Calculated properties

According to PET-OMat-S (machine-learned potential), TiO2-II has a cell volume V (12 atoms) of 126.2 Å³.
At the rev-vdW-DF2 level, HgSe (Pnma, orthorhombic) shows a unit-cell volume of 217.1 Å³ and a number of formula units Z of 4.
At the r2SCAN level, Re2Co3Si (P63/mmc, hexagonal) shows a cell volume V of 136.7 Å³ and a number of formula units Z of 2.
At the PBEsol level, Si4GeC3 (P-43m, cubic) shows a cell volume of 101.5 Å³ and a number of atoms in the cell of 8.
At the rVV10 level, 1T-NbSe2 shows a conventional cell volume of 68.06 Å³ and a number of atoms in the cell of 3.
According to PBEsol, NbPt (R-3m) has a volume of the conventional unit cell (hexagonal axes) of 96.07 Å³ and a number of formula units Z of 3.
According to r2SCAN, Sr3Cu2Ge3 (Cmcm, orthorhombic) has a unit cell volume (32 atoms) of 785.0 Å³.
At the r2SCAN level, LiGaO2 (I41/amd, tetragonal) shows a unit cell volume of 138.5 Å³ and a number of formula units Z of 4.
At the GAM level, 2H delafossite AgAlO2 shows a unit cell volume (8 atoms) of 93.68 Å³.
At the r2SCAN level, Hf2CSi (Pmmn, orthorhombic) shows a cell volume V (8 atoms) of 125.3 Å³.
According to r2SCAN, WRe2N (P-3m1, trigonal) has a cell volume (8 atoms) of 100.2 Å³.
At the LDA level, Al4SbAs3 (P-43m) shows a cell volume of 190.1 Å³ and a number of formula units Z of 1.
According to PBEsol, TiMg (P4/mmm) has a cell volume V (2 atoms) of 37.53 Å³ and a volume per atom of 18.77 Å³.
According to PET-MAD-S 1.6 (machine-learned potential), In4Al4SbAs7 (R3m, rhombohedral) has a volume of the conventional unit cell (hexagonal axes, 48 atoms) of 1262 Å³ and a volume per atom of 26.29 Å³.
According to r2SCAN, KP8 (P1, triclinic) has a cell volume (Z = 2) of 497.5 Å³.
According to rVV10, CS2 (P42/mnm) has a cell volume of 154.7 Å³, a number of atoms in the cell of 6 and a volume per atom of 25.79 Å³.
At the PBEsol level, NiAg2Cu4 (R3m) shows a volume of the unit cell (hexagonal axes, 21 atoms) of 269.9 Å³ and a volume per atom of 12.85 Å³.
According to r2SCAN, ScHfN2 (P63/mmc) has a conventional cell volume of 92.48 Å³ and a number of atoms in the cell of 8.
At the HISS+SOC level, Ba6MgZnSe8 (R32, rhombohedral) shows a cell volume V (hexagonal axes) of 1576 Å³ and a number of formula units Z of 3.
According to PET-OMat-S (machine-learned potential), CaLaRu4P4 (Cmmm, orthorhombic) has a unit-cell volume (20 atoms) of 342.2 Å³ and a volume per atom of 17.11 Å³.
According to r2SCAN+U+rVV10, SnMoCl6 (P2, monoclinic) has a unit cell volume of 433.6 Å³, a number of formula units Z of 2 and a volume per atom of 27.10 Å³.
At the PBEsol level, Ba2IrC6 (Fm-3m, cubic) shows a unit cell volume of 458.7 Å³ and a number of formula units Z of 4.
At the r2SCAN level, HfNbCAs (P-3m1, trigonal) shows a volume of the conventional unit cell of 120.1 Å³, a number of formula units Z of 2 and a volume per atom of 15.01 Å³.
According to r2SCAN, YScTl2S4 (P2/m, monoclinic) has a unit-cell volume (8 atoms) of 198.2 Å³.
According to PBE, ZnS (P63mc, hexagonal) has a conventional cell volume (28 atoms) of 563.6 Å³.
According to PBE, HfVSi2 (Pmmm, orthorhombic) has a unit cell volume (Z = 1) of 61.29 Å³.
According to PET-MAD-S 1.6 (machine-learned potential), CaAgSb (Pnma, orthorhombic) has a unit cell volume of 300.1 Å³ and a number of formula units Z of 4.
According to PBE+U, TmEu2Fe6Sn5 (Immm) has a volume of the unit cell (Z = 2) of 567.0 Å³ and a volume per atom of 20.25 Å³.
At the r2SCAN level, TaTiCo3Al3 (Pmm2, orthorhombic) (remark: doubtful: the cells may be in different spin or electronic states, so their differences needn't come from the stated change) shows a volume of the unit cell of 107.9 Å³ and a number of formula units Z of 1.
According to LDA, LiSe8 (C2/m, monoclinic) has a unit cell volume of 421.9 Å³ and a number of atoms in the cell of 18.
According to HSE06, NaLaTiO4 (Cmc21) has a unit cell volume (Z = 4) of 363.2 Å³.
According to HSE06, Sm2MnRhO6 (P-1, triclinic) has a volume of the conventional unit cell (Z = 2) of 233.0 Å³.